First-principles data

When BiSb₃S₂Te₄ in R3m is calculated with HSE06+D3(BJ), the cell volume V (hexagonal axes) is 840.4 Å³, the number of formula units Z is 3 and the volume per atom is 28.01 Å³.

When LuScAs2 in I41/amd is calculated with DFT (r2SCAN), the cell volume V is 347.7 Å³ and the number of atoms in the cell is 16.

When Zr2NbPtS8 in Imm2 is calculated with HSE06+D3(BJ), the unit-cell volume (Z = 2) is 468.2 Å³.

When GeSi3O8 in P3 is calculated with DFT (PBEsol), the unit-cell volume is 195.9 Å³, the number of atoms in the cell is 12 and the volume per atom is 16.33 Å³.

When Ga₂Si₂O₇ in P1̄ is calculated with DFT (r2SCAN), the conventional cell volume is 121.0 Å³, the number of atoms in the cell is 11 and the volume per atom is 11.00 Å³.

We ran DFT (PBE) on BST 50/50 in P4mm and found that its volume of the unit cell is 128.9 Å³, its number of atoms in the cell is 10 and its volume per atom is 12.89 Å³.

When SnF₃ in Fm3̄m is calculated with DFT (r2SCAN), the conventional cell volume is 658.6 Å³ and the number of formula units Z is 8.

We ran DFT (r2SCAN) on Cs2Ge2Cl3Br3 in Cm and found that its cell volume is 686.2 Å³ and its number of formula units Z is 2.

When Mn₂CaO₄ marokite is calculated with revPBE+D3, the cell volume V (28 atoms) is 306.6 Å³.

We ran DFT (r2SCAN) on Ti₃N₂ in Pnma and found that its cell volume V is 225.4 Å³, its number of atoms in the cell is 20 and its volume per atom is 11.27 Å³.

When Bi₂Sn₄P in R3̄m is calculated with vdW-DF-cx, the unit cell volume (hexagonal axes) is 605.3 Å³, the number of atoms in the cell is 21 and the volume per atom is 28.82 Å³.

We ran r²SCAN+D3(BJ) on Hf₂SSe₃ in Pm and found that its cell volume V is 146.5 Å³, its number of formula units Z is 1 and its volume per atom is 24.42 Å³.

When CrGa₂La₃O₉ in P2₁2₁2₁ is calculated with DFT (r2SCAN), the conventional cell volume is 708.0 Å³ and the number of atoms in the cell is 60.

We ran mBEEF on Ni₂TiP₂ in P3̄m1 and found that its volume of the unit cell is 65.67 Å³ and its number of formula units Z is 1.

When iron triiodide in P3̄1m is calculated with rVV10 (remark: doubtful), the cell volume is 256.6 Å³ and the number of atoms in the cell is 8.

We ran PET-MAD-S 1.6 (machine-learned potential) on Ru₂WTi₃ in P4/mmm and found that its cell volume (Z = 1) is 90.04 Å³ and its volume per atom is 15.01 Å³.

When Na3Y3Se2S4 in P-1 is calculated with DFT (PBEsol), the unit cell volume is 276.4 Å³, the number of formula units Z is 1 and the volume per atom is 23.03 Å³.

When MgLiNaGe in F4̄3m is calculated with r²SCAN+rVV10, the unit cell volume (Z = 4) is 293.0 Å³.

We ran B3LYP on chalcopyrite LiInTe2 in I-42d and found that its unit cell volume (Z = 4) is 557.0 Å³ and its volume per atom is 34.81 Å³.

We ran r²SCAN+D4 on SbCH₃Cl₂ in P2₁/m and found that its volume of the unit cell is 248.4 Å³, its number of atoms in the cell is 14 and its volume per atom is 17.74 Å³.

When PtIrTi₂Si₄ in Pm is calculated with DFT (PBEsol), the cell volume V (Z = 1) is 113.5 Å³ and the volume per atom is 14.18 Å³.

We ran DFT (r2SCAN) on Ga₂Ti₂O in P6₃/mmc and found that its conventional cell volume is 139.8 Å³ and its number of atoms in the cell is 10.

When ZrPI in P3m1 is calculated with r²SCAN+rVV10, the cell volume (3 atoms) is 83.86 Å³.

We ran DFT (r2SCAN) on Na2TiO3 in C2/c and found that its unit cell volume (48 atoms) is 522.7 Å³.

We ran CHGNet 0.3.0 (machine-learned potential) on MoWS₃O in Amm2 and found that its cell volume V (Z = 2) is 212.0 Å³.

We ran r²SCAN+D4 on MoWSe₂S₂ in P6̄m2 and found that its cell volume V (6 atoms) is 116.6 Å³.

When NbSiC₂ in P6₃mc is calculated with DFT (PBEsol), the unit cell volume (Z = 2) is 97.28 Å³ and the volume per atom is 12.16 Å³.

We ran DFT (LDA) on Ca4MgTe3S2 in Imm2 and found that its cell volume V is 522.8 Å³ and its number of atoms in the cell is 20.

We ran PET-OMat-S (machine-learned potential) on CuRh₂Ir₂ in Cm and found that its volume of the unit cell is 138.3 Å³ and its number of atoms in the cell is 10.

When Cs2RbRhF6 in R-3 is calculated with DFT (r2SCAN), the cell volume V (hexagonal axes, Z = 3) is 593.6 Å³.

We ran DFT (PBE) on PtCs₂P₂ in Cmcm and found that its volume of the unit cell is 664.6 Å³ and its number of formula units Z is 4.

We ran r²SCAN+rVV10 on Cu2In in Fd-3m and found that its unit-cell volume is 346.2 Å³, its number of formula units Z is 8 and its volume per atom is 14.42 Å³.